Calculated properties

compound & symmetry & theory & ω$_{upper}$/ω$_{lower}$ of the lowest phonon gap (r2SCAN, 1 if none) & E$_{ZPE}$ (r2SCAN) [meV/atom] & r2SCAN vibrational entropy at 298 K [J/(mol K)] \\
\hline
La$_{2}$Pt$_{4}$In$_{3}$ & C2/m & r²SCAN, harmonic & 1.3 & 17.5 & 432.9 \\
Sc2MoO6 & P42/mnm & r²SCAN, harmonic & 1.02 & 69.2 & 158.4 \\